Calculated properties

compound & symmetry & method & result \\
\hline
monoclinic La2Sc3Sn4 intermetallic & #14 & DFT (r2SCAN) & mean Bader atomic volume of lanthanum 24.8 Å³; mean Bader atomic volume of scandium 13.6 Å³; mean Bader atomic volume of tin 38.4 Å³ \\
IrBr3Cl & Cc & r2SCAN+rVV10 & mean Bader atomic volume of iridium 15.5 Å³; mean Bader atomic volume of bromine 28.8 Å³; mean Bader atomic volume of chlorine 28.2 Å³ \\
rhombohedral LuI3 (lutetium triiodide) & #148 & r2SCAN+rVV10 & mean Bader atomic volume of lutetium 15.2 Å³; mean Bader atomic volume of iodine 48.6 Å³ \\
tetragonal potassium sodium tantalum telluride K2NaTaTe4 & #121 & r2SCAN+rVV10 & mean Bader atomic volume of potassium 22.7 Å³; mean Bader atomic volume of sodium 11.2 Å³; mean Bader atomic volume of tantalum 18.6 Å³; mean Bader atomic volume of tellurium 52.0 Å³ \\
rhombohedral yttrium indium carbide Y2InC & #166 & DFT (r2SCAN) & mean Bader atomic volume of yttrium 16.3 Å³; mean Bader atomic volume of indium 38.6 Å³; mean Bader atomic volume of carbon 20.3 Å³ \\
tetragonal SrScMgPt2 intermetallic & #119 & DFT (r2SCAN) & mean Bader atomic volume of strontium 19.3 Å³; mean Bader atomic volume of scandium 12.2 Å³; mean Bader atomic volume of magnesium 6.7 Å³; mean Bader atomic volume of platinum 36.8 Å³ \\
tetragonal manganese ruthenium silicide MnRuSi2 & #123 & DFT (r2SCAN) & mean Bader atomic volume of manganese 10.5 Å³; mean Bader atomic volume of ruthenium 15.0 Å³; mean Bader atomic volume of silicon 10.2 Å³ \\
monoclinic cesium lanthanum bismuth telluride Cs3LaBi2Te6 & #12 & r2SCAN+rVV10 & mean Bader atomic volume of cesium 40.9 Å³; mean Bader atomic volume of lanthanum 24.1 Å³; mean Bader atomic volume of bismuth 27.0 Å³; mean Bader atomic volume of tellurium 49.0 Å³ \\
RbCa2Ta3O10 & P4/mmm & DFT (r2SCAN) & mean Bader atomic volume of rubidium 28.2 Å³; mean Bader atomic volume of calcium 12.3 Å³; mean Bader atomic volume of tantalum 9.2 Å³; mean Bader atomic volume of oxygen 15.0 Å³ \\
orthorhombic Pd3Pt3Cu2 intermetallic & #47 & DFT (r2SCAN) & mean Bader atomic volume of palladium 14.4 Å³; mean Bader atomic volume of platinum 16.7 Å³; mean Bader atomic volume of copper 10.4 Å³ \\
orthorhombic magnesium scandium zirconium sulfide MgScZrS4 & #74 & DFT (r2SCAN) & mean Bader atomic volume of magnesium 6.5 Å³; mean Bader atomic volume of scandium 10.3 Å³; mean Bader atomic volume of zirconium 13.3 Å³; mean Bader atomic volume of sulfur 30.3 Å³ \\
monoclinic La8RhIn2 intermetallic & #12 & DFT (r2SCAN) & mean Bader atomic volume of lanthanum 29.5 Å³; mean Bader atomic volume of rhodium 31.9 Å³; mean Bader atomic volume of indium 40.1 Å³ \\
cubic ordered In0.875Al0.125As & #216 & r2SCAN+rVV10 & mean Bader atomic volume of indium 23.2 Å³; mean Bader atomic volume of aluminum 8.3 Å³; mean Bader atomic volume of arsenic 33.4 Å³ \\
tetragonal BaAuGa3 intermetallic & #107 & DFT (r2SCAN) & mean Bader atomic volume of barium 25.7 Å³; mean Bader atomic volume of gold 27.4 Å³; mean Bader atomic volume of gallium 20.0 Å³ \\
trigonal manganese platinum iridium oxide MnPtIrO6 & #163 & r2SCAN+U & mean Bader atomic volume of manganese 9.2 Å³; mean Bader atomic volume of platinum 12.1 Å³; mean Bader atomic volume of iridium 11.0 Å³; mean Bader atomic volume of oxygen 11.2 Å³ \\
CaY2Ni9 & R-3m & DFT (r2SCAN) & mean Bader atomic volume of calcium 12.2 Å³; mean Bader atomic volume of yttrium 14.4 Å³; mean Bader atomic volume of nickel 14.3 Å³ \\
orthorhombic silver cobalt scandium fluoride Ag2CoScF7 & #74 & r2SCAN+U & mean Bader atomic volume of silver 20.0 Å³; mean Bader atomic volume of cobalt 9.0 Å³; mean Bader atomic volume of scandium 8.1 Å³; mean Bader atomic volume of fluorine 13.8 Å³ \\
tetragonal BaAu4In4 intermetallic & #137 & DFT (r2SCAN) & mean Bader atomic volume of barium 29.2 Å³; mean Bader atomic volume of gold 27.2 Å³; mean Bader atomic volume of indium 20.9 Å³ \\
trigonal rhodium vanadium oxide Rh2VO6 & #150 & DFT (r2SCAN) & mean Bader atomic volume of rhodium 11.0 Å³; mean Bader atomic volume of vanadium 6.2 Å³; mean Bader atomic volume of oxygen 10.3 Å³ \\
LiBa2NpO6 & C2/m & DFT (r2SCAN) & mean Bader atomic volume of lithium 3.2 Å³; mean Bader atomic volume of barium 22.8 Å³; mean Bader atomic volume of neptunium 12.6 Å³; mean Bader atomic volume of oxygen 14.3 Å³ \\